Simulation summary

SrYPd4 (F-43m, no. 216) by r²SCAN → formation energy -0.69 eV/atom
Cs2ZnSiSe4 (Fddd, no. 70) by r2SCAN+rVV10 shifted to the HSE06 gap → refractive index at 589 nm (along a) 2.24, refractive index at 589 nm (along b) 2.11, refractive index at 589 nm (along c) 2.12
C10H4Cl4N2O2 (C2/c, no. 15), at 1.5 GPa by HSE06+D3(BJ) → calculated smallest direct gap 3.644 eV
Y4Ru3In (P4/mmm, no. 123) by r²SCAN → elastic constant (C11) 157 GPa, elastic constant (C12) 78.6 GPa, elastic constant (C13) 74.7 GPa, elastic constant (C33) 148 GPa, elastic constant (C44) 41.0 GPa, elastic constant (C66) 51.0 GPa
La6Ga2C (P21/c) by r²SCAN → states at the Fermi level per eV per atom of its element (La 5d) 0.90, states at the Fermi level per eV per atom of its element (La 4f) 0.095, states at the Fermi level per eV per atom of its element (Ga 4s) 0.015, states at the Fermi level per eV per atom of its element (Ga 4p) 0.42, states at the Fermi level per eV per atom of its element (C 2p) 0.20
EuCoOSe (P63mc, no. 186) by r²SCAN → reflectance (450 nm) 17 %, reflectance (550 nm) 15 %, reflectance (633 nm) 14 %, reflectance (650 nm) 15 %
orange mercuric iodide (P42/nmc, no. 137) by r2SCAN+rVV10 → formation energy -0.33 eV/atom [measured: HgI2 (α, P42/nmc): formation enthalpy -25.2 kcal/mol, or -0.364 eV/atom (298 K)]
perovskite YGaO3, fluorine-on-oxygen substitution, 8d (0.2, 0.55, 0.7), at the defect's most favourable chemical potentials by r2SCAN with HSE06 band edges → formation energy with Fermi level at valence band top (charge +1) -2.81 eV, formation energy with Fermi level at valence band top (charge -1) 8.59 eV
SrCuP2 (Cmcm, no. 63) by r²SCAN → interband ε2 (3 eV) 8.1, interband ε2 (5 eV) 8.9
TlBaF5 (P212121, no. 19), gap: HSE06, wavelength: 589, thickness: 500 by r2SCAN+rVV10 with independent particles and HSE06's gap, at 589 nm → refractive index at 589 nm, if that lies below the direct gap 1.69, birefringence at 589 nm, if that lies below the direct gap 0.056
ScCr2Te4 (C2/m, no. 12) by r2SCAN+rVV10 → calculated band gap 0.00 eV
Ag2HfTeO6 (P-31c, no. 163) by r²SCAN → volume 14.2 Å³/atom
TiPt6In (P4/mmm) by r²SCAN → resistivity times mean free path along worst axis 17.8 ×10⁻¹⁶ Ω m²
Mg4Se2I3Br (Cm) by r2SCAN+D3(BJ) → hole mass (harmonic mean over directions) 0.605 m_e, shear modulus (Hill average) 14.82 GPa, Young's modulus (Hill average) 37.17 GPa, Poisson's ratio (Hill average) 0.254
Ca4SbNSe (Cmcm) by r2SCAN+rVV10 → field gradient Vzz (Sb) -7.72 ×10²¹ V/m², field gradient's asymmetry (Sb) 0.20, quadrupole coupling size (Sb) 101 MHz, highest NQR line (Sb) 30.2 MHz, field gradient Vzz (N) 1.84 ×10²¹ V/m², field gradient's asymmetry (N) 0.00
C4H10Br2CuN10 (P-1, no. 2) by rVV10 (remark: doubtful) → electron effective mass 5.56 m_e
K3SmTb2O6 (C2/m, no. 12) by r²SCAN → volume 16.5 Å³/atom
LiYHf2N4 (Cmcm) by r²SCAN → cohesive energy with spin-orbit coupling 6.38 eV/atom
K2AuCuTe2 (C2/m, no. 12) by r²SCAN → median energy of the optical transitions 4.223 eV
BaCa5Te6 (C2/m, no. 12), hydrogen interstitial by r2SCAN+rVV10 with HSE06 band edges → transition level above valence band (+1/-1) 1.06 eV, transition level below conduction band (+1/-1) 1.20 eV
Tl3UF8 (I4/mmm, no. 139) by r2SCAN+U → nearest neighbours (U–F) 2.21 Å, nearest neighbours (Tl–F) 2.83 Å
CaZn3O4 (Cm, no. 8), nickel-on-zinc substitution, site at 0.24 0 0.89, multiplicity 2, Wyckoff letter a by r2SCAN with HSE06 band edges (remark: further charges may be stable) → emission width at 300 K (hole capture at charge 0) 0.51 eV
ordered Sn0.5Ge0.5O2 (Cmmm, no. 65), chlorine-on-oxygen substitution, Wyckoff 4i, x = 0, y = 0.32, z = 0, growth conditions giving the defect its lowest formation energy by r2SCAN with HSE06 band edges (remark: further charges may be stable) → formation energy with Fermi level at valence band top (charge 0) 2.95 eV
Ti2NbMn (P4/mmm, no. 123) by r²SCAN → bulk modulus 158 GPa